Computed values

r2SCAN+rVV10 predicts that amorphous (Hf₀.₈₁Si₀.₁Zr₀.₀₉)O₂ (remark: a learned potential made the glass) has a vibrational entropy at 300 K of 2.35 k_B per atom and a zero-point energy of 71.3 meV/atom.

r2SCAN+U predicts that orthorhombic V₄CaO₁₀ in No. 25 has an isochoric heat capacity (50 K) of 38 J/(mol K), an isochoric heat capacity (100 K) of 108 J/(mol K), an isochoric heat capacity (200 K) of 213 J/(mol K), an isochoric heat capacity (298 K) of 270 J/(mol K), an isochoric heat capacity (600 K) of 338 J/(mol K) and an isochoric heat capacity (1000 K) of 360 J/(mol K).